At the DFT (PBEsol) level, Mg4IrPtIn2 (P-6m2, no. 187) shows a cell volume of 153.8 Å³ and a number of atoms in the cell of 8.